rocksalt SnAs in #225
functional: DFT (r2SCAN)
shear modulus μ: 43 GPa
modulus of elasticity: 107 GPa

monoclinic Ca-Au-Zn compound CaAuZn11 in #12
functional: DFT (r2SCAN)
shear modulus μ: 36.4 GPa
modulus of elasticity: 95.7 GPa
Poisson ratio: 0.32
theoretical density: 7.76 g/cc
bulk modulus −V(∂P/∂V): 86.1 GPa
AU: 0.45

Y2CoNi in P21/m
functional: DFT (r2SCAN)
shear modulus μ: 26.1 GPa
modulus of elasticity: 69.7 GPa
Poisson ratio: 0.34
theoretical density: 6.01 g/cc
bulk modulus −V(∂P/∂V): 70.2 GPa
AU: 0.65

hexagonal Be9O6N2 in #194
functional: DFT (PBEsol)
shear modulus μ: 160 GPa
modulus of elasticity: 384 GPa

V2O3F3 in P1
functional: r2SCAN+U
shear modulus μ: 44.4 GPa
modulus of elasticity: 87.7 GPa
Poisson ratio: -0.01
theoretical density: 3.43 g/cc
bulk modulus −V(∂P/∂V): 23.0 GPa
AU: 1.7

cubic Mn3IrSi (manganese iridium silicide) in #198
functional: DFT (r2SCAN)
shear modulus μ: 79.8 GPa
modulus of elasticity: 203 GPa
Poisson ratio: 0.27
theoretical density: 9.20 g/cc
bulk modulus −V(∂P/∂V): 147 GPa
AU: 0.03

orthorhombic ScHf2NbGe8 (scandium hafnium niobium germanide) in #44
functional: DFT (r2SCAN)
shear modulus μ: 74 GPa
modulus of elasticity: 184 GPa

Ag2GeO3 in P212121
functional: DFT (r2SCAN)
shear modulus μ: 17.4 GPa
modulus of elasticity: 49.0 GPa
Poisson ratio: 0.41
theoretical density: 6.50 g/cc
bulk modulus −V(∂P/∂V): 86.9 GPa
AU: 0.51

orthorhombic Zr3GeP in #63
functional: DFT (r2SCAN)
shear modulus μ: 55.2 GPa
modulus of elasticity: 144 GPa
Poisson ratio: 0.31
theoretical density: 6.24 g/cc
bulk modulus −V(∂P/∂V): 122 GPa
AU: 1.2

cubic Zr-Cu-Al compound Zr6Cu16Al7 in #225
functional: DFT (r2SCAN)
shear modulus μ: 84.8 GPa
modulus of elasticity: 212 GPa
Poisson ratio: 0.25
theoretical density: 6.97 g/cc
bulk modulus −V(∂P/∂V): 142 GPa
AU: 0.04

trigonal PtTe5 (platinum telluride) in #164
functional: DFT (r2SCAN)
shear modulus μ: 14 GPa
modulus of elasticity: 34 GPa

orthorhombic Mn-Pt-Zn compound MnPt5Zn6 in #65
functional: DFT (r2SCAN)
shear modulus μ: 66.4 GPa
modulus of elasticity: 177 GPa
Poisson ratio: 0.33
theoretical density: 13.9 g/cc
bulk modulus −V(∂P/∂V): 173 GPa
AU: 0.72

orthorhombic Ba-Sr-Zn compound BaSr2Zn4 in #71
functional: DFT (r2SCAN)
shear modulus μ: 8.2 GPa
modulus of elasticity: 22.5 GPa
Poisson ratio: 0.36
theoretical density: 4.52 g/cc
bulk modulus −V(∂P/∂V): 27.2 GPa
AU: 0.46

monoclinic Ba-Ir-Zn-Sn compound Ba2Ir2ZnSn3 in #8
functional: DFT (r2SCAN)
shear modulus μ: 26.6 GPa
modulus of elasticity: 69.7 GPa
Poisson ratio: 0.31
theoretical density: 8.63 g/cc
bulk modulus −V(∂P/∂V): 58.0 GPa
AU: 1.1

tetragonal Zr-Pt-In compound Zr2Pt9In in #123
functional: DFT (r2SCAN)
shear modulus μ: 91.4 GPa
modulus of elasticity: 242 GPa
Poisson ratio: 0.32
theoretical density: 17.5 g/cc
bulk modulus −V(∂P/∂V): 231 GPa
AU: 0.36

orthorhombic ordered SrSn0.5Ge0.5 in #38
functional: DFT (r2SCAN)
shear modulus μ: 26.9 GPa
modulus of elasticity: 65.7 GPa
Poisson ratio: 0.22
theoretical density: 4.77 g/cc
bulk modulus −V(∂P/∂V): 39.0 GPa
AU: 0.18

trigonal MgSnF6 (magnesium tin fluoride) in #149
functional: DFT (r2SCAN)
shear modulus μ: 36.6 GPa
modulus of elasticity: 89.3 GPa
Poisson ratio: 0.22
theoretical density: 4.29 g/cc
bulk modulus −V(∂P/∂V): 51.9 GPa
AU: 0.69

trigonal LiCaPO4 in #159
functional: DFT (r2SCAN)
shear modulus μ: 41.9 GPa
modulus of elasticity: 96.3 GPa
Poisson ratio: 0.15
theoretical density: 2.91 g/cc
bulk modulus −V(∂P/∂V): 42.4 GPa
AU: 0.48

cubic Ta-W-Al compound Ta6WAl in #200
functional: DFT (r2SCAN)
shear modulus μ: 84.7 GPa
modulus of elasticity: 223 GPa
Poisson ratio: 0.32
theoretical density: 15.4 g/cc
bulk modulus −V(∂P/∂V): 206 GPa
AU: 0.05

orthorhombic Sc-Rh-In compound Sc5Rh6In in #65
functional: DFT (r2SCAN)
shear modulus μ: 67.4 GPa
modulus of elasticity: 177 GPa
Poisson ratio: 0.31
theoretical density: 8.05 g/cc
bulk modulus −V(∂P/∂V): 155 GPa
AU: 0.00

NiSeO2 in Pm
functional: r2SCAN+U
shear modulus μ: 27.6 GPa
modulus of elasticity: 70.7 GPa
Poisson ratio: 0.28
theoretical density: 5.27 g/cc
bulk modulus −V(∂P/∂V): 46.5 GPa
AU: 1.4

cubic Cu3Si (copper silicide) in #221
functional: DFT (r2SCAN)
shear modulus μ: 66.6 GPa
modulus of elasticity: 176 GPa
Poisson ratio: 0.32
theoretical density: 7.81 g/cc
bulk modulus −V(∂P/∂V): 164 GPa
AU: 0.52

Ag2MgSiSe3S in Cm
functional: DFT (r2SCAN)
shear modulus μ: 15.7 GPa
modulus of elasticity: 43.1 GPa
Poisson ratio: 0.37
theoretical density: 4.60 g/cc
bulk modulus −V(∂P/∂V): 55.6 GPa
AU: 0.50

Ag12Au3Sn in P4/mmm
functional: DFT (r2SCAN)
shear modulus μ: 25.1 GPa
modulus of elasticity: 69.8 GPa
Poisson ratio: 0.39
theoretical density: 11.8 g/cc
bulk modulus −V(∂P/∂V): 106 GPa
AU: 1.5